At the SevenNet-l3i5 (machine-learned potential) level, TaMoRu4Pt2 (I4/mmm) shows a lowest zone-centre optic mode frequency (negative when imaginary) of -73.07 cm-1.
According to HSE, B11 TiAu (uniaxially strained by +2.4% along [001]) has a lowest zone-centre optic mode frequency (negative when imaginary) of 102.3 cm-1.
At the GGA-PBEsol level, tetragonal SiS2 (I-42d) (+1% uniaxial strain along [100]) shows a lowest zone-centre optic mode frequency (negative when imaginary) of 113.2 cm-1.
At the rVV10 level, Sb2Se2Te (R3m, #160) shows a lowest zone-centre optic mode frequency (negative when imaginary) of 44.24 cm-1.
At the PET-OMAD-S (machine-learned potential) level, Zr2HfN (P6_3/mmc, #194) shows a lowest zone-centre optic mode frequency (negative when imaginary) of 41.23 cm-1.
According to HSE, Hf2GaBi3 (P-4m2, #115) has a lowest zone-centre optic mode frequency (negative when imaginary) of 58.55 cm-1.
According to GGA-PBEsol, MgGaTlSe2Te2 (C2, #5) (sheared by +3% between the [001] and [010] axes) has a lowest zone-centre optic mode frequency (negative when imaginary) of 47.16 cm-1.
At the GGA-PBEsol level, Cu2CdSnTe4 (I-42m) shows a lowest zone-centre optic mode frequency (negative when imaginary) of 41.69 cm-1.